Simulation summary

We ran r²SCAN on Cs10CaSn12 (space group I-43m) and found that its elastic constant (C11) is 23.4 GPa, its elastic constant (C12) is 11.8 GPa and its elastic constant (C44) is 10.5 GPa.
When C8H7EuO9S (space group P-1) is calculated with r2SCAN+rVV10, the elastic constant (C44) is 10.6 GPa, the elastic constant (C55) is 19.0 GPa, the elastic constant (C66) is 15.1 GPa, the elastic constant (C14) is -2.5 GPa, the elastic constant (C15) is 7.2 GPa and the elastic constant (C16) is -3.6 GPa.
We ran r²SCAN on Ag3TeS (space group P-1) and found that its elastic constant (C11) is 70.0 GPa, its elastic constant (C12) is 27.1 GPa, its elastic constant (C13) is 32.9 GPa, its elastic constant (C22) is 40.6 GPa, its elastic constant (C23) is 24.5 GPa and its elastic constant (C33) is 38.2 GPa.
When ordered YSb0.5P0.5 (space group R-3m) is calculated with r2SCAN+rVV10, the elastic constant (C11) is 136 GPa, the elastic constant (C12) is 38.9 GPa, the elastic constant (C13) is 54.7 GPa, the elastic constant (C33) is 130 GPa, the elastic constant (C44) is 67.0 GPa and the elastic constant (C14) is 19.2 GPa.
When β-ReCl4 (space group P2/c) is calculated with r2SCAN+rVV10, the elastic constant (C46) is 1.1 GPa.
We ran r²SCAN on Y5Cu4Au (space group P4/mmm) and found that its elastic constant (C11) is 127 GPa, its elastic constant (C12) is 52.7 GPa, its elastic constant (C13) is 53.5 GPa, its elastic constant (C33) is 128 GPa, its elastic constant (C44) is 36.7 GPa and its elastic constant (C66) is 36.8 GPa.
We ran r²SCAN on Rh3PdSn4 (space group Pm) and found that its elastic constant (C46) is -1.6 GPa.
When FeOF3 (space group P-1) is calculated with r2SCAN+U+rVV10, the elastic constant (C24) is 0.8 GPa, the elastic constant (C25) is 0.2 GPa, the elastic constant (C26) is 0.0 GPa, the elastic constant (C34) is 0.0 GPa, the elastic constant (C35) is 0.0 GPa and the elastic constant (C36) is 0.0 GPa.
When Fe2Ca3O5Cl2 (space group I4/mmm) is calculated with r2SCAN+U+rVV10, the elastic constant (C11) is 173 GPa, the elastic constant (C12) is 120 GPa, the elastic constant (C13) is 48.5 GPa, the elastic constant (C33) is 85.0 GPa, the elastic constant (C44) is 44.6 GPa and the elastic constant (C66) is 85.9 GPa.
We ran r²SCAN on Zn2Ag2Mg (space group C2/m) and found that its elastic constant (C44) is 41.9 GPa, its elastic constant (C55) is 22.2 GPa, its elastic constant (C66) is 47.0 GPa, its elastic constant (C15) is 32.4 GPa, its elastic constant (C25) is -3.3 GPa and its elastic constant (C35) is -28.0 GPa.
We ran r²SCAN on Sn5GaAu4 (space group Immm) and found that its elastic constant (C11) is 89.5 GPa, its elastic constant (C12) is 55.0 GPa, its elastic constant (C13) is 54.4 GPa, its elastic constant (C22) is 77.4 GPa, its elastic constant (C23) is 58.3 GPa and its elastic constant (C33) is 112 GPa.
When In3La5O (space group I4/mcm) is calculated with r²SCAN, the elastic constant (C11) is 84.6 GPa, the elastic constant (C12) is 23.0 GPa, the elastic constant (C13) is 36.4 GPa, the elastic constant (C33) is 59.6 GPa, the elastic constant (C44) is 33.3 GPa and the elastic constant (C66) is 28.8 GPa.
We ran r2SCAN+rVV10 on C20H20Cu5N6O14 (space group P-1) and found that its elastic constant (C45) is -1.9 GPa, its elastic constant (C46) is 0.1 GPa and its elastic constant (C56) is -5.4 GPa.
When InIr2Si2 (space group I4/mmm) is calculated with r²SCAN, the elastic constant (C11) is 198 GPa, the elastic constant (C12) is 177 GPa, the elastic constant (C13) is 113 GPa, the elastic constant (C33) is 291 GPa, the elastic constant (C44) is 18.4 GPa and the elastic constant (C66) is 57.1 GPa.
We ran r²SCAN on Zn4Pt4Mg5 (space group I4/m) and found that its elastic constant (C16) is 1.3 GPa.
When MnDy2BaO5 (space group Pnma) is calculated with r2SCAN+U, the elastic constant (C44) is 55.0 GPa, the elastic constant (C55) is 84.8 GPa and the elastic constant (C66) is 47.4 GPa.